Simulation summary

Formula; Space group; System; Method; Remark; Calculated energy gap [eV]
triclinic MgV2P2O10H2; P-1; -; hybrid DFT (HSE06); -; 3.24
Cu2CdSiS2Te2; C2; -; HISS; -; 2.18
Ba2MnPt3Sb4; P-4m2; -; hybrid DFT (HSE06); -; 0.00
tetragonal Pa2SrCs2S7; I4/mmm; -; hybrid DFT (HSE06); -; 2.09
Nb2MoRh9; P4/mmm; -; DFT (r2SCAN); -; 0.00
monoclinic MnCu2K2Cl6; C2/m; -; hybrid DFT (HSE06); -; 3.63
tetragonal Rb2TeO2F4; I4/m; [100] axis strained uniaxially by -2.25%; HLE16; -; 3.67
monoclinic ZrCu2Tl2Te4; C2/m; -; r²SCANh; -; 0.38
tetragonal ordered ScHf2.5Zr0.5N4; I4/mmm; under biaxial strain of -3% in the (110) plane; r²SCAN-L; -; 0.00
IBrCl; P1; -; hybrid DFT (HSE06); -; 2.40
La2WO6; P212121; -; hybrid DFT (HSE06); -; 4.86
RhSb; -; (001) slab, ca. 10 Å thick, outermost antimony exchanged for arsenic; HISS; -; 0.00
Ti8Ru3Pd; P4/mmm; -; DFT (r2SCAN); -; 0.00
hexagonal ZnPtHf; P-62m; -; TASK; -; 0.00
rhombohedral ZnNiCo2Lu4; R-3m; -; DFT-PBEsol; -; 0.00
Y3Cu; P4/mmm; -; hybrid DFT (HSE06); -; 0.00
rhombohedral Al5In2Sb7; R3m; at the lattice parameters of In2Ga5Sb7; hybrid DFT (HSE06); -; 1.23
Sc3InTe6; R3; -; DFT (r2SCAN); -; 0.37
Sc3TiN2; P63/mmc; at 6 GPa; PBEsol+SOC; -; 0.00
tetragonal HoTlRb2F6; I4/m; -; DFT (r2SCAN); 4f levels left out; 5.41
Mn2TiS4; C2/m; -; hybrid DFT (HSE06); -; 0.69
Nd2W3O12; C2/c; -; hybrid DFT (HSE06); 4f levels left out; 5.28
YMo5; C2/m; -; DFT (r2SCAN); -; 0.00
monoclinic Au6ScY2; C2/m; -; DFT (r2SCAN); -; 0.00